First-principles data

* LaBiO2 (P21/m): r²SCAN+rVV10 unit cell volume 166.8 Å³, number of atoms in the cell 8
* AuCu3-type LaBi3: GGA-PBEsol unit cell volume 120.5 Å³, number of atoms in the cell 4, volume per atom 30.12 Å³
* ordered K0.75Na0.25H (Pm-3m, cubic): GGA-PBEsol unit cell volume (8 atoms) 161.5 Å³, volume per atom 20.19 Å³
* Mn4GaTl (Cmmm): GGA-PBEsol unit cell volume 154.3 Å³, number of formula units Z 2
* Ca2La2In2N (I41/amd): HSE unit cell volume (28 atoms) 738.9 Å³, volume per atom 26.39 Å³
* Sr2CuSb2O8 (C2/m, monoclinic): GGA-PBEsol unit cell volume 440.8 Å³, number of atoms in the cell 26
* Cs3Li2MgPSeS (P4/nmm): rev-vdW-DF2 unit cell volume 493.2 Å³, number of formula units Z 2, volume per atom 27.40 Å³
* LaPt3 (Pm-3m, cubic): GGA-PBEsol unit cell volume (4 atoms) 72.25 Å³
* TiSn2O6 (P-421m, tetragonal): r²SCAN+rVV10 unit cell volume 206.1 Å³, number of formula units Z 2, volume per atom 11.45 Å³
* Co2Ni3Al5 (Cmmm): GGA-PBEsol unit cell volume 230.8 Å³, number of formula units Z 2
* CoTa9O24 (P1): r²SCAN+rVV10 unit cell volume 390.7 Å³, number of formula units Z 1
* Ru3Pt3Ga (R-3m, rhombohedral): r²SCAN unit cell volume (hexagonal axes, Z = 24) 2406 Å³, volume per atom 14.32 Å³
* TaW2Cr2 (I4/mmm, tetragonal): MACE-MPA-0 (machine-learned potential) unit cell volume (Z = 2) 148.8 Å³, volume per atom 14.88 Å³
* tristrontium aluminate (Sr3Al2O6) (I4/mmm, tetragonal): r²SCAN unit cell volume 283.4 Å³, number of atoms in the cell 22
* AgZnInSe3 (Cm, monoclinic): HSE unit cell volume (12 atoms) 317.8 Å³, volume per atom 26.48 Å³
* Cd2SiGeO6 (R3, rhombohedral): MACE-MPA-0 (machine-learned potential) unit cell volume (hexagonal axes) 338.1 Å³, number of formula units Z 3
* cubic gallium nitride: GFN1-xTB (tight binding) unit cell volume 103.3 Å³, number of formula units Z 4, volume per atom 12.91 Å³
* CsTaW6SbO24(NO2) (P1, triclinic): r²SCAN+U unit cell volume 550.1 Å³, number of atoms in the cell 36
* SnSi2 (Cm): GFN1-xTB (tight binding) unit cell volume 591.7 Å³, number of formula units Z 8, volume per atom 24.66 Å³
* Y2Co2AlSn3 (Cm): r²SCAN unit cell volume (Z = 2) 313.4 Å³, volume per atom 19.59 Å³
* BaMg2Bi2 (P-3m1): PET-OMat-S (machine-learned potential) unit cell volume 175.8 Å³, number of formula units Z 1
* GaInS3 (Cmc21, orthorhombic): HSE06+D3(BJ) unit cell volume (Z = 4) 429.3 Å³, volume per atom 21.47 Å³
* RbLiSnCl4 (P21/m, monoclinic): r²SCAN+rVV10 unit cell volume (14 atoms) 385.7 Å³
* ordered Sn0.5Ge0.125Si0.375 (P3m1, trigonal): GFN1-xTB (tight binding) unit cell volume (8 atoms) 215.7 Å³
* Ca3Ag2F8 (P2/m): r²SCAN unit cell volume 235.3 Å³, number of atoms in the cell 13
* K5Ba2Te3 (R3m, rhombohedral): r²SCAN+rVV10 unit cell volume (hexagonal axes) 1698 Å³, number of atoms in the cell 30
* TaGe (I41md, tetragonal): TM unit cell volume (8 atoms) 140.3 Å³
* Cu2HgGeSeS3 (Cm, monoclinic): r²SCAN+rVV10 unit cell volume 326.2 Å³, number of atoms in the cell 16
* CaPd2CuH (P4/mmm): GGA-PBE unit cell volume (5 atoms) 69.90 Å³
* Ba3P3O10Cl (Pca21, orthorhombic): RPBE unit cell volume 1247 Å³, number of formula units Z 4
* RuBe2 (Fd-3m, cubic): r²SCAN unit cell volume 228.0 Å³, number of atoms in the cell 24
* Pt2InSe3 (P-3m1, trigonal): r²SCAN unit cell volume (Z = 2) 260.3 Å³, volume per atom 21.69 Å³